Calculated properties

Pb2MgSnTe4 (space group #160), +1% (11-20) biaxial strain by r2SCAN (remark: without LO-TO splitting) -> top zone-centre optical mode 198 1/cm
Mn6Ga2C (space group P4/mmm), (001) surface, ending in MnGa over 2 Mn and, on the other side, ending in Mn2C over MnGa by r2SCAN -> average surface energy 1.55 J/m2, directionally averaged mean tensile surface stress f 1.2 N/m
Y5ScP6 (space group #12) by r2SCAN -> reflectivity (450 nm) 36 %, reflectivity (550 nm) 36 %, reflectivity (633 nm) 37 %, reflectivity (650 nm) 38 %
InAlO3 (space group R3c), -3% biaxial strain in the (10-10) plane by MACE-MPA-0+D3(BJ) (machine-learned potential) -> elastic strain energy 17.81 meV/atom, average in-plane stress (tensile positive) -9.438 GPa
BaAgScS3 (space group #62), Ba on the Ag site (Ba(Ag)) by HSE06 -> (0/+1) donor level above the valence band 1.84 eV, (0/+1) donor level below the conduction band 0.04 eV
(100)-oriented Cs2NaLiHfO4 surface (space group #2) by r2SCAN -> surface formation energy 0.4 J/m2
CuMg30MnO32 (space group #123) by r²SCAN+U -> in-plane electron effective mass m*ab 46 mₑ, effective electron mass in the c direction 0.34 mₑ
RbLaW2O8 (space group #12) by r2SCAN -> ⟨V_Bader⟩(Rb) 23.8 Å³, ⟨V_Bader⟩(La) 18.2 Å³, ⟨V_Bader⟩(W) 9.1 Å³, ⟨V_Bader⟩(O) 14.5 Å³
CuInAl4Se8 (space group #5), evaluated at temperature T = 300 K by r2SCAN -> κ_lat (a axis) 5.0 W/(m·K), phonon thermal conductivity along b 5.6 W/(m·K), κL along c 5.1 W/(m·K)
Ca4Al3Ge (space group #25) by r2SCAN -> 3d-projected local density of states at the Fermi level per eV per calcium atom 0.42, 3p-projected local density of states at the Fermi level per eV per aluminum atom 0.74, 4s-projected local density of states at the Fermi level per eV per germanium atom 0.013, 4p-projected local density of states at the Fermi level per eV per germanium atom 0.28
AlSiAsSe (space group #156), evaluated at temperature T = 600 K by r²SCAN+rVV10 -> lattice thermal conductivity 13 W/(m·K), lattice thermal conductivity κ_pure of isotopically pure material 13 W/(m·K), lattice thermal conductivity κL for 100 nm grains 7.5 W/(m·K), phononic thermal diffusivity 7.8 mm²/s, volumetric specific heat at constant volume 1.67 MJ/(m³ K), heat-capacity-weighted anharmonic phonon linewidth as a percentage of frequency 1.1
Ba2LaAg5S6 (space group #12) by r²SCAN + spin-orbit coupling -> undoped electrical conductivity over relaxation time at 900 K 0.00016 ×10¹⁸ per Ω m s
Na2NbO3F (space group #129) by r²SCAN shifted to the HSE06 gap -> ordinary-ray index of refraction at a wavelength of 589 nm 1.92, index of refraction for c-polarized light (589 nm) 1.81
TiMo3S5Se3 (space group #8), neutral missing S atom (v(S)) (site 4 of 5), 24-site supercell by OFR2 -> DOS within ~0.4 eV of EF 0.367 states/eV per atom
ScZrTi (space group #187) by r2SCAN -> electric field gradient (EFG) Vzz at scandium nuclei -0.54 ×10²¹ V/m², Sc-site field-gradient asymmetry parameter 0.00, Sc quadrupolar coupling constant CQ (absolute value) 2.86 MHz, highest zero-field quadrupole resonance frequency of the Sc nuclei 0.613 MHz, electric field gradient (EFG) Vzz at zirconium nuclei -5.69 ×10²¹ V/m², Zr-site field-gradient asymmetry parameter 0.00
(10-1)-oriented Nd2CoMnO6 surface (space group #14), terminated by O over O, O and Nd2CoMn, from the bulk band edges by r²SCAN+U (remark: 4f levels left out) -> surface ionisation energy 5.7 eV
rhombohedral BS, interstitial H (H(i)), growth conditions giving the lowest defect formation energy by r²SCAN+rVV10 with HSE06 band edges -> formation energy with the Fermi level at midgap 2.93 eV
Cu3N (space group #221), +0.8% (110) biaxial strain by PET-OMAD-S+D3(BJ) (machine-learned potential) -> elastic strain energy 0.918 meV/atom, average in-plane stress (tensile positive) 1.396 GPa
Fe(SeO4)F (space group #15) by r²SCAN+U shifted to the HSE06 gap -> refractive index n for 589 nm light polarised at 3° to the c axis 1.85, n (E ∥ b, λ = 589 nm) 1.91, 589 nm index of refraction with vibration direction approximately normal to (100) 1.92
SrLaMo2O8 (space group I-4) by r²SCAN+U -> rms vibrational amplitude of strontium along a single axis at T = 298 K 0.085 angstrom, rms vibrational amplitude of lanthanum along a single axis at T = 298 K 0.078 angstrom, rms vibrational amplitude of molybdenum along a single axis at T = 298 K 0.083 angstrom, rms vibrational amplitude of oxygen along a single axis at T = 298 K 0.104 angstrom
ScPtAl4 (space group Cmcm) by r2SCAN -> formation energy from the elements -0.7 eV per atom
Rb2Na2PaSe4 (space group C2/m) by r²SCAN+rVV10 -> Na quadrupolar coupling constant CQ (absolute value) 0.607 MHz, highest zero-field quadrupole resonance frequency of the Na nuclei 0.304 MHz
ThMn12-type ZrFe12 by r2SCAN -> intraband plasma frequency 3.82 eV, root mean square (RMS) electron velocity on the Fermi surface 3.58 ×10⁵ m/s, ρλ 15.6 ×10⁻¹⁶ Ω m², ħω_p,min 3.69 eV, highest plasma frequency ωp in any direction 4.06 eV, ρ0λ along the best axis 12.9 ×10⁻¹⁶ Ω m²
Y3AlO6 (space group #36), Al self-interstitial (Al(i)), growth conditions giving the lowest defect formation energy by r²SCAN with HSE06 band edges (remark: further charges may be stable) -> E_f(q = +3, EF = E_VBM) -7.54 eV